DFT results

Q: What does r²SCAN give for rhombohedral Sn2AuNi2Sb2 (R-3m) (remark: metallic, and in good metals electrons carry most of the heat)?
A: The bulk over shear modulus is 3.37, the longitudinal sound speed is 3.83 km/s, the transverse sound speed is 1.77 km/s, the mean sound speed is 1.99 km/s, the Debye temperature is 217 K and the minimum lattice thermal conductivity is 0.55 W/(m K).

Task: estimate the r²SCAN+rVV10 result for tetragonal BiCa2Ba2SbSe (I4mm).
Answer: bulk over shear modulus 1.58, longitudinal sound speed 3.66 km/s, transverse sound speed 2.14 km/s, mean sound speed 2.38 km/s, Debye temperature 212 K and minimum lattice thermal conductivity 0.40 W/(m K)

Task: estimate the r²SCAN+rVV10 result for CrAsSe4 (C2/m) (remark: metallic, and in good metals electrons carry most of the heat).
Answer: bulk over shear modulus 2.29, longitudinal sound speed 3.21 km/s, transverse sound speed 1.69 km/s, mean sound speed 1.88 km/s, Debye temperature 201 K and minimum lattice thermal conductivity 0.47 W/(m K)

Q: What does r²SCAN+rVV10 give for triclinic C18H22N4O4 (P-1)?
A: The bulk over shear modulus is 2.12, the longitudinal sound speed is 4.78 km/s, the transverse sound speed is 2.57 km/s, the mean sound speed is 2.87 km/s, the Debye temperature is 417 K and the minimum lattice thermal conductivity is 1.3 W/(m K).

Q: What does r²SCAN give for rhombohedral Al4PtRh2Co (R-3m) (remark: metallic, and in good metals electrons carry most of the heat)?
A: The bulk over shear modulus is 2.01, the longitudinal sound speed is 6.05 km/s, the transverse sound speed is 3.31 km/s, the mean sound speed is 3.69 km/s, the Debye temperature is 465 K and the minimum lattice thermal conductivity is 1.3 W/(m K).

Task: estimate the r²SCAN result for tetragonal GaCuSiSe4 (I-4).
Answer: bulk over shear modulus 1.67, longitudinal sound speed 4.09 km/s, transverse sound speed 2.36 km/s, mean sound speed 2.62 km/s, Debye temperature 273 K and minimum lattice thermal conductivity 0.60 W/(m K)

Task: estimate the r²SCAN result for tetragonal Ag8Pt (I4/mmm) (remark: metallic, and in good metals electrons carry most of the heat).
Answer: bulk over shear modulus 3.29, longitudinal sound speed 3.78 km/s, transverse sound speed 1.76 km/s, mean sound speed 1.98 km/s, Debye temperature 229 K and minimum lattice thermal conductivity 0.61 W/(m K)

Task: estimate the r²SCAN result for Hf2MnCo (P4/mmm) (remark: metallic, and in good metals electrons carry most of the heat).
Answer: bulk over shear modulus 2.06, longitudinal sound speed 4.65 km/s, transverse sound speed 2.52 km/s, mean sound speed 2.82 km/s, Debye temperature 336 K and minimum lattice thermal conductivity 0.87 W/(m K)

Task: estimate the r²SCAN result for orthorhombic Zn4Ag5Sr2 (Fmmm) (remark: metallic, and in good metals electrons carry most of the heat).
Answer: bulk over shear modulus 2.79, longitudinal sound speed 3.60 km/s, transverse sound speed 1.77 km/s, mean sound speed 1.99 km/s, Debye temperature 214 K and minimum lattice thermal conductivity 0.52 W/(m K)

Q: What does r²SCAN give for monoclinic La2SiO5 (C2/c)?
A: The bulk over shear modulus is 1.64, the longitudinal sound speed is 5.04 km/s, the transverse sound speed is 2.93 km/s, the mean sound speed is 3.25 km/s, the Debye temperature is 388 K and the minimum lattice thermal conductivity is 0.98 W/(m K).

Task: estimate the r²SCAN result for CsSbO2 (C2/c).
Answer: bulk over shear modulus 1.94, longitudinal sound speed 2.89 km/s, transverse sound speed 1.60 km/s, mean sound speed 1.78 km/s, Debye temperature 184 K and minimum lattice thermal conductivity 0.41 W/(m K)

Q: What does r²SCAN give for rhombohedral CdLaPO (R-3m)?
A: The bulk over shear modulus is 1.85, the longitudinal sound speed is 4.92 km/s, the transverse sound speed is 2.76 km/s, the mean sound speed is 3.07 km/s, the Debye temperature is 334 K and the minimum lattice thermal conductivity is 0.78 W/(m K).

Task: estimate the r²SCAN result for monoclinic Rh5Dy8C12 (C2/m) (remark: metallic, and in good metals electrons carry most of the heat).
Answer: bulk over shear modulus 1.91, longitudinal sound speed 4.81 km/s, transverse sound speed 2.67 km/s, mean sound speed 2.97 km/s, Debye temperature 363 K and minimum lattice thermal conductivity 0.95 W/(m K)

Q: What does r²SCAN give for orthorhombic In4CuEu (Cmcm) (remark: metallic, and in good metals electrons carry most of the heat)?
A: The bulk over shear modulus is 1.91, the longitudinal sound speed is 3.43 km/s, the transverse sound speed is 1.90 km/s, the mean sound speed is 2.12 km/s, the Debye temperature is 220 K and the minimum lattice thermal conductivity is 0.49 W/(m K).

Q: What does r²SCAN give for Ba2RhNbO6 (Fm-3m)?
A: The bulk over shear modulus is 1.78, the longitudinal sound speed is 6.59 km/s, the transverse sound speed is 3.74 km/s, the mean sound speed is 4.15 km/s, the Debye temperature is 522 K and the minimum lattice thermal conductivity is 1.4 W/(m K).

Q: What does r²SCAN give for monoclinic Zn2Cu4Ca3 (C2/m) (remark: metallic, and in good metals electrons carry most of the heat)?
A: The bulk over shear modulus is 2.67, the longitudinal sound speed is 4.28 km/s, the transverse sound speed is 2.14 km/s, the mean sound speed is 2.40 km/s, the Debye temperature is 265 K and the minimum lattice thermal conductivity is 0.65 W/(m K).